First-principles data

orthorhombic ordered Cd0.8Hg0.2Se0.4Te0.6 (Imm2)
functional: BEEF-vdW
volume of the conventional unit cell (20 atoms): 694.8 Å³

rutile HfO2 (P42/mnm)
functional: r2SCAN meta-GGA
volume of the unit cell (6 atoms): 75.24 Å³

monoclinic ordered CsAuSe0.5S2.5 (C2)
functional: r2SCAN meta-GGA
cell volume (20 atoms): 610.8 Å³

monoclinic Bi4As2Se3S (Cm)
functional: HISS
volume of the unit cell: 552.1 Å³
number of formula units Z: 2
volume per atom: 27.61 Å³

vaesite (NiS2)
functional: r²SCANh
cell volume V (Z = 4): 187.8 Å³

cubic Sr(NO3)2 (Pa-3)
functional: PBE0
conventional cell volume: 482.8 Å³
number of formula units Z: 4
volume per atom: 13.41 Å³

tetragonal ZrMo3C4 (I4/mmm)
functional: HSE06 hybrid DFT
volume of the unit cell (Z = 2): 170.8 Å³

SbGaPAs (R3m)
functional: r2SCAN meta-GGA
cell volume (hexagonal axes, Z = 6): 678.5 Å³

tetragonal MoRh3Ga2 (P4/mmm)
functional: DFT (PBEsol)
unit-cell volume: 82.08 Å³
number of formula units Z: 1

tetragonal Pb2HfTaO6 (P4/mmm)
functional: DFT (PBEsol)
volume of the unit cell (Z = 1): 135.5 Å³

antiperovskite Li3OBr (Pm-3m)
functional: r2SCAN meta-GGA
unit cell volume: 61.75 Å³
number of formula units Z: 1
volume per atom: 12.35 Å³

RuNiAl2 (P4/mmm)
functional: PET-OMat-S (machine-learned potential)
unit cell volume: 51.45 Å³
number of formula units Z: 1
volume per atom: 12.86 Å³